Computed values

Formula & Symmetry & System & Functional & Remark & Result \\
\hline
monoclinic InMnNaBr$_{4}$ & P2$_{1}$/m & - & r2SCAN+U+rVV10 & - & VBM-referenced center of mass of the occupied Br 4p partial DOS -2.20 eV \\
rhombohedral Cu$_{2}$Pd$_{2}$Sb & R$\bar{3}$m & - & r²SCAN & - & width of the energy range where the principal components of Re ε differ in sign 0.00 eV; average interband ε₂ between 800 and 2500 nm 19 \\
rhombohedral Gd$_{3}$ZnO & R$\bar{3}$m & - & r²SCAN & - & calculated E$_{g}$ 0.0 eV \\
C15 Ni$_{2}$Hf & - & - & r²SCAN & - & dω_max/dP 3.8 cm-1/GPa; Grüneisen parameter γ$_{i}$ of the highest-wavenumber mode 2.07; minimum of −∂ln ω$_{i}$/∂ln V over modes with ω$_{i}$ ≥ 50 cm-1 1.2; incompressibility 194 GPa \\
orthorhombic CaHN & Pnma & - & r²SCAN & - & V/N 11 Å³ per atom \\
tetragonal CdMg$_{3}$Te$_{4}$ & P$\bar{4}$m2 & conduction-band electrons & r2SCAN+SOC & - & Seebeck coefficient S at T = 600 K and doping concentration 1e+18 cm⁻³ -372 μV K⁻¹; Seebeck coefficient S at T = 600 K and doping concentration 1e+19 cm⁻³ -186 μV K⁻¹; Seebeck coefficient S at T = 600 K and doping concentration 1e+20 cm⁻³ -63 μV K⁻¹ \\
monoclinic PuMgCa$_{2}$O$_{6}$ & P2$_{1}$/c & - & r²SCAN & - & CBM effective mass 12.00 m₀ \\
cubic C$_{4}$H$_{12}$Br$_{4}$FeP & F$\bar{4}$3m & at 0.5 GPa & HSE06+D3 & - & hole conductivity effective mass (directional harmonic mean) 1.109 m₀; largest local spin magnetic moment μ$_{spin}$ 3.945 μB \\
trigonal LuLa$_{2}$Se$_{3}$ & P$\bar{3}$m1 & - & r2SCAN+rVV10 & - & principal component of the electric field gradient at the lanthanum site -1.95 ×10²¹ V/m²; La quadrupolar asymmetry parameter η$_{Q}$ 0.00; La NQCC (absolute value) 9.71 MHz; La NQR frequency ν$_{NQR}$ (highest line) 2.08 MHz; principal component of the electric field gradient at the lutetium site 1.23 ×10²¹ V/m²; Lu quadrupolar asymmetry parameter η$_{Q}$ 0.00 \\
monoclinic GaAs$_{3}$O$_{9}$ & Cc & - & r²SCAN & signs depend on the cell's orientation & d32 coefficient for second-harmonic generation -1.93 pm/V; d11 coefficient for second-harmonic generation -1.28 pm/V; d33 coefficient for second-harmonic generation 1.19 pm/V; d31 coefficient for second-harmonic generation 0.71 pm/V; d13 coefficient for second-harmonic generation 0.48 pm/V; d12 coefficient for second-harmonic generation -0.04 pm/V \\
KLiLu2O4 & R3m & - & HSE & - & total magnetic moment per atom 0.0 μ_B/atom \\
LaNi6Cu6 & Immm & - & r²SCAN & - & 450 nm reflectance 52 %; 550 nm reflectance 56 %; 633 nm reflectance 57 %; 650 nm reflectance 58 % \\
Ti4V & P-1 & - & r²SCAN & - & elastic stiffness constant C$_{45}$ 4.1 GPa; elastic stiffness constant C$_{46}$ 1.0 GPa; elastic stiffness constant C$_{56}$ 5.0 GPa \\
orthorhombic TaBa$_{2}$O$_{3}$N & Cmcm & hole transport & HSE06+SOC & - & Seebeck coefficient S at T = 900 K and doping concentration 1e+18 cm⁻³ 626 μV K⁻¹; Seebeck coefficient S at T = 900 K and doping concentration 1e+19 cm⁻³ 427 μV K⁻¹; Seebeck coefficient S at T = 900 K and doping concentration 1e+20 cm⁻³ 230 μV K⁻¹; Seebeck coefficient S at T = 900 K and doping concentration 1e+21 cm⁻³ 61 μV K⁻¹ \\
tetragonal VZnAgO$_{4}$ & I$\bar{4}$ & antisite Ag on the Zn sublattice (Ag$_{Zn}$) & DD-RSH-CAM & further charges may be stable & transition level ε(+/0) measured from the VBM 0.08 eV; transition level ε(+/0) measured down from the CBM 5.53 eV; transition level ε(0/-) measured from the VBM 2.17 eV; transition level ε(0/-) measured down from the CBM 3.44 eV \\
monoclinic Ga$_{3}$AsTe$_{3}$ & Cm & - & r2SCAN+rVV10 & - & imaginary part of the dielectric constant due to interband transitions at 3 eV 9.5; imaginary part of the dielectric constant due to interband transitions at 5 eV 12 \\